Simulation summary

formula & space group & theory & result \\
\hline
monoclinic ScSe2S & P2_1/m, #11 & r2SCAN+rVV10 & unit cell volume (8 atoms) 177.3 Å³; volume per atom 22.16 Å³ \\
cubic Ag4Br3Cl & Pm-3m, #221 & r²SCAN & cell volume 187.9 Å³; number of formula units Z 1 \\
hexagonal Mo2W3N5 & P-6m2, #187 & GGA-PBE & volume of the conventional unit cell 103.2 Å³; number of formula units Z 1 \\
orthorhombic SrNiSn & Pnma, #62 & r²SCAN & volume of the unit cell (12 atoms) 276.0 Å³ \\
SrAl2Se4 & Cccm & r2SCAN+rVV10 & unit cell volume (28 atoms) 742.8 Å³; volume per atom 26.53 Å³ \\
monoclinic TaW & P2_1/m, #11 & LAK & cell volume V (4 atoms) 70.20 Å³; volume per atom 17.55 Å³ \\
orthorhombic Sn4CSi3 & Amm2, #38 & PET-MAD-S 1.6 (machine-learned potential) & cell volume V 387.9 Å³; number of formula units Z 2; volume per atom 24.25 Å³ \\
triclinic MgZnNiMnTi4O12 & P1, #1 & r2SCAN+U & unit cell volume (20 atoms) 208.2 Å³ \\
CuInGeSe4 & I-4 & r2SCAN+rVV10 & volume of the unit cell 351.5 Å³; number of atoms in the cell 14 \\
monoclinic ScMoCl6 & P2/m, #10 & r2SCAN+rVV10 & cell volume V (16 atoms) 385.9 Å³; volume per atom 24.12 Å³ \\
cubic Pt3S4 & Fd-3m, #227 & PET-OMat-S (machine-learned potential) & cell volume 1022 Å³; number of formula units Z 8; volume per atom 18.25 Å³ \\
cubic Mn2VAl & Fm-3m, #225 & r²SCAN & volume of the unit cell 221.9 Å³; number of formula units Z 4 \\
orthorhombic Ga3AlAs3N & Pmm2, #25 & r²SCAN & unit cell volume 152.7 Å³; number of formula units Z 1; volume per atom 19.09 Å³ \\
Fe3(PO4)2·8H2O & C2/m & r2SCAN+U+rVV10 & volume of the unit cell 596.4 Å³; number of formula units Z 2; volume per atom 8.060 Å³ \\
rhombohedral Mg5Zn2Se3Te4 & R3m, #160 & GGA-PBEsol & conventional cell volume (hexagonal axes, 42 atoms) 1205 Å³ \\
trigonal InGa3Al2P6 & P3m1, #156 & GGA-PBE & cell volume (12 atoms) 260.8 Å³; volume per atom 21.73 Å³ \\
CsCl-type cobalt monosilicide & Pm-3m, #221 & CHGNet 0.3.0 (machine-learned potential) & unit cell volume 20.84 Å³; number of formula units Z 1 \\
monoclinic MgCu2SiSe3Te & Cm, #8 & GGA-PBEsol & unit cell volume (16 atoms) 365.8 Å³; volume per atom 22.87 Å³ \\
In2Ga2SbP3 & Cmm2 & r²SCAN & unit-cell volume 400.6 Å³; number of atoms in the cell 16; volume per atom 25.04 Å³ \\
NaCl-type sodium iodide & - & GGA-PBE & volume of the conventional unit cell 279.2 Å³; number of atoms in the cell 8 \\
monoclinic GaNCl & C2/m, #12 & LDA & cell volume (Z = 4) 258.2 Å³ \\
Ca2BiInS5 & Cmc21 & GGA-PBEsol & cell volume V 815.5 Å³; number of formula units Z 4 \\
orthorhombic Mg2ZnSi & Amm2, #38 & r2SCAN-L & conventional cell volume (Z = 2) 147.5 Å³ \\
tetragonal Li5TiNAs2 & P4/mmm, #123 & MACE-MPA-0 (machine-learned potential) & conventional cell volume 125.5 Å³; number of formula units Z 1 \\